DFT results

Na4ZnP2 in R-3m | r2SCAN+rVV10 | occupation n_3d per Zn atom 9.9 | normalized first moment of the occupied Zn 3d projected density of states about the VBM -6.90 eV | occupation n_3p per P atom 4.7 | normalized first moment of the occupied P 3p projected density of states about the VBM -1.30 eV
intermetallic MgRh2Al in P4/mmm, no. 123 | r2SCAN+rVV10 | density of states within about 0.2 eV of the Fermi energy 0.274 states/eV per atom | mean Fermi velocity ⟨vF⟩ 7.842 10⁵ m/s | Drude plasma energy ħω_p averaged over directions 6.151 eV | intraband plasma frequency ωp (E ∥ ab) 6.269 eV | free-carrier plasma energy in the c direction 5.910 eV | direction-averaged ρλ 11.55 10⁻¹⁶ Ω m²
TiVAs2 in P-3m1, (01-12) surface | r²SCAN | E_surf 1.34 J m⁻²
D023 Pd3In, +2% strain along the [001] axis, no transverse cell relaxation | HSE | calculated band gap 0.00 eV